compound & space group & functional & result \\
\hline
tetragonal Y$_{5}$AlTe$_{4}$ & I4/m & r²SCAN+rVV10 & reflectance (450 nm) 29 %; reflectance (550 nm) 34 %; reflectance (633 nm) 34 %; reflectance (650 nm) 34 % \\
triclinic ZnIn$_{2}$Te$_{2}$S$_{2}$ & P1 & r²SCAN+rVV10 & field gradient Vzz (Zn) -1.60 ×10²¹ V/m²; field gradient's asymmetry (Zn) 0.96; quadrupole coupling size (Zn) 4.71 MHz; highest NQR line (Zn) 1.25 MHz \\